Computed values

Compound, Symmetry, Method, Calculated Eg (insulating spin channel) [eV]
cubic barium scandium zirconium oxide Ba2ScZrO6, #225, r2SCAN meta-GGA, 4.59
monoclinic sodium iron osmium oxide Na2FeOsO6, #12, r²SCAN+U, 1.46
trigonal strontium manganese oxide SrMn2O6, #162, r²SCAN+U, 3.36
orthorhombic francium mercury americium selenide FrHgAmSe3, #63, r²SCAN+rVV10, 1.90
monoclinic lanthanum silver fluoride LaAg2F6, #12, r2SCAN meta-GGA, 3.69
orthorhombic copper magnesium vanadium oxide CuMg14VO16, #47, r²SCAN+U, 3.28
RbZnFe2Br8, C2/m, r²SCAN+U+rVV10, 3.59